## In5P3As2 [No. 119]
GFN1-xTB (tight binding) results
volume of the unit cell (20 atoms): 542.5 Å³

## BaSrNi [No. 12]
r²SCAN+rVV10 results
volume of the unit cell: 477.7 Å³
number of atoms in the cell: 12

## Nb2C [Pbcn]
r2SCAN meta-GGA results
volume of the unit cell: 168.5 Å³
number of formula units Z: 4

## PtNi15 [No. 187]
EAM (force field) results
volume of the unit cell (16 atoms): 176.7 Å³
volume per atom: 11.04 Å³

## Ca3Mg2Cu2As4 [No. 164]
r²SCAN+rVV10 results
volume of the unit cell (11 atoms): 231.2 Å³
volume per atom: 21.02 Å³

## copper iodide (CuI) [No. 225]
PBE+D3(BJ) results
volume of the unit cell (8 atoms): 179.7 Å³
volume per atom: 22.46 Å³

## Nb8V10Sn5SbH2 [No. 47]
DFT (PBEsol) results
volume of the unit cell (Z = 1): 399.6 Å³

## K8Ag2Au2BiSb3 [Cm]
PET-OMat-S+D3(BJ) (machine-learned potential) results
volume of the unit cell (32 atoms): 1053 Å³
volume per atom: 32.90 Å³

## Sc2CuGe2 [P4/mbm]
r2SCAN meta-GGA results
volume of the unit cell: 174.9 Å³
number of atoms in the cell: 10

## Ti2Nb3C [No. 139]
r2SCAN meta-GGA results
volume of the unit cell: 192.2 Å³
number of formula units Z: 2
volume per atom: 16.02 Å³

## MgNiPt3S5O3 [No. 8]
PET-OMat-S (machine-learned potential) results
volume of the unit cell: 453.1 Å³
number of atoms in the cell: 26
volume per atom: 17.43 Å³

## Li5YS4 [No. 71]
r2SCAN meta-GGA results
volume of the unit cell: 369.6 Å³
number of formula units Z: 2
volume per atom: 18.48 Å³

## Cu2CdSnSeS3 [Cm]
r2SCAN meta-GGA results
volume of the unit cell: 351.7 Å³
number of atoms in the cell: 16
volume per atom: 21.98 Å³

## BaAuInGa2 [No. 44]
r2SCAN meta-GGA results
volume of the unit cell (10 atoms): 243.4 Å³

## PbRuTeO6 [P312]
MACE-MPA-0 (machine-learned potential) results
volume of the unit cell (Z = 1): 134.4 Å³
volume per atom: 14.94 Å³

## Ga3AlN4 [Pm]
r2SCAN meta-GGA results
volume of the unit cell: 89.04 Å³
number of formula units Z: 1
volume per atom: 11.13 Å³